At the r2SCAN level, orthorhombic scandium indium boride Sc2InB2 in Cmmm shows a ΔE_hull of 98 meV/atom, a cohesive energy (E_coh) of 5.23 eV atom⁻¹, a total density of states (TDOS) at EF of 0.36 per eV per atom, an unenhanced Sommerfeld coefficient γ of 4.20 mJ/(mol K²) and a ρ of 5.13 g/cm³.

According to r2SCAN, rhombohedral BaNi2Cu intermetallic in R3m has a ΔE_hull of 29 meV/atom, a cohesive energy (E_coh) of 3.80 eV atom⁻¹, a total density of states (TDOS) at EF of 0.59 per eV per atom, an unenhanced Sommerfeld coefficient γ of 5.60 mJ/(mol K²) and a ρ of 6.65 g/cm³.

According to r2SCAN, hexagonal calcium phosphide CaP in P-62m has a CV at 50 K of 8.0 J/(mol K), a CV at 100 K of 25.6 J/(mol K), a CV at 200 K of 40.8 J/(mol K), a CV at 298 K of 45.4 J/(mol K), a CV at 600 K of 48.6 J/(mol K) and a CV at 1000 K of 49.4 J/(mol K).

At the r2SCAN level, tetragonal zirconium iron silicide Zr4Fe4Si7 in I4/mmm shows a ΔE_hull of 0.0 meV/atom, a total density of states (TDOS) at EF of 0.38 per eV per atom, an unenhanced Sommerfeld coefficient γ of 13.3 mJ/(mol K²) and a ρ of 6.06 g/cm³.

At the r2SCAN level, orthorhombic magnesium mercury sulfide Mg2HgS3 in Fdd2 shows a CV at 50 K of 38.4 J/(mol K), a CV at 100 K of 76.2 J/(mol K), a CV at 200 K of 119.4 J/(mol K), a CV at 298 K of 134.4 J/(mol K), a CV at 600 K of 145.8 J/(mol K) and a CV at 1000 K of 148.2 J/(mol K).

At the r2SCAN level, orthorhombic LiRh2Zn3 intermetallic in Cmmm shows a ΔE_hull of 13 meV/atom, a cohesive energy (E_coh) of 3.27 eV atom⁻¹, a total density of states (TDOS) at EF of 0.25 per eV per atom, an unenhanced Sommerfeld coefficient γ of 3.54 mJ/(mol K²) and a ρ of 8.45 g/cm³.

At the r2SCAN level, trigonal lanthanum magnesium palladium silicide LaMgPd2Si2 in P-3m1 shows a ΔE_hull of 37 meV/atom, a cohesive energy (E_coh) of 4.68 eV atom⁻¹, a total density of states (TDOS) at EF of 0.48 per eV per atom, an unenhanced Sommerfeld coefficient γ of 6.84 mJ/(mol K²) and a ρ of 6.37 g/cm³.

According to PBEsol+DMFT, TaNi3 in Pmmn has an electronic specific-heat coefficient γ of 6.600 mJ/(mol K²).

At the PBEsol+DMFT level, tetragonal lanthanum cobalt lithium carbide La2CoLiC in P4/mmm (remark: doubtful: the k-mesh, or the interpolation on it, may be too coarse) shows an electronic specific-heat coefficient γ of 9.715 mJ/(mol K²).

At the PBEsol+DMFT level, the (10-10) surface of trigonal Ti3MoAl2 intermetallic in P-3m1 (3.9-Å-thick slab) shows an electronic specific-heat coefficient γ of 27.882 mJ/(mol K²).

At the r2SCAN level, YPt7Sn2Ge2 in I4/mmm shows a ΔE_hull of 111 meV/atom, a cohesive energy (E_coh) of 5.47 eV atom⁻¹, a total density of states (TDOS) at EF of 0.30 per eV per atom, an unenhanced Sommerfeld coefficient γ of 8.5 mJ/(mol K²), a ρ of 12.82 g/cm³ and an E_form (SOC) of -0.579 eV atom⁻¹.

According to r2SCAN, Mg2Ni2In in Immm has a ΔE_hull of 39 meV/atom, a cohesive energy (E_coh) of 3.18 eV atom⁻¹, a total density of states (TDOS) at EF of 0.43 per eV per atom, an unenhanced Sommerfeld coefficient γ of 5.05 mJ/(mol K²) and a ρ of 5.69 g/cm³.

At the r2SCAN+rVV10 level, amorphous Hf68Al17Si15 oxynitride with 50% N (remark: a learned potential made the glass) shows a S_vib(300 K) of 2.19 k_B per atom and a ZPE of 77.6 meV/atom.

According to PBEsol+DMFT, monoclinic La2Ni2Sn intermetallic in P2/m has an electronic specific-heat coefficient γ of 10.265 mJ/(mol K²).

At the PBEsol+DMFT level, Ni18Al4GaSi in I4/mmm shows an electronic specific-heat coefficient γ of 108.79 mJ/(mol K²).

According to r2SCAN, orthorhombic CaAlSn intermetallic in Pnma has a ΔE_hull of 70 meV/atom, a cohesive energy (E_coh) of 3.41 eV atom⁻¹, a total density of states (TDOS) at EF of 0.39 per eV per atom, an unenhanced Sommerfeld coefficient γ of 2.73 mJ/(mol K²), a ρ of 4.11 g/cm³ and an E_form (SOC) of -0.433 eV atom⁻¹.